At the r2SCAN level, pyrite-type copper diselenide shows a cell volume (12 atoms) of 230.5 Å³. At the r2SCAN level, SrGeNb2O8 in C2/m shows a volume of the unit cell (24 atoms) of 359.8 Å³ and a volume per atom of 14.99 Å³.